Formula; Symmetry; Functional; Remark; Result
Sr2GdO4; Pbam; HSE; -; total magnetic moment 6.00 μB per formula unit
KVOTe; Pmm2; r²SCAN; another spin order may be lower; net moment 2.42 μB/formula unit
CoNi3; P4/nmm; PBEsol+SOC; -; magnetic moment 3.46 μB per formula unit
Li8PdO6; R-3; r²SCAN; -; net magnetic moment 0.00 μB per formula unit
Ba2HfNbN4; P4mm; r²SCAN; -; total magnetic moment per formula unit 0.00 μB
Sr3Ga2TiO8; Pca21; r²SCAN; -; magnetic moment per formula unit 0.00 μB
CsRbSc2O4; Pc; r2SCAN+rVV10; -; total magnetic moment 0.00 μB/formula unit
Ca7Ni12ReO32; Cm; r2SCAN+U; the magnetic order is undecided; net magnetic moment 5.00 μB per formula unit
KCa7; Im-3m; r²SCAN; -; magnetic moment 0.00 μB/formula unit
Cs2SbBr6; Fm-3m; r2SCAN+rVV10; -; net moment per formula unit 0.00 μB
cesium hexafluoronickelate(IV) (Cs2NiF6); Fm-3m; r2SCAN+U; -; net moment 0.00 μB/formula unit
Sn2SeS; Pmn2_1; r2SCAN+rVV10; -; net moment per formula unit 0.00 μB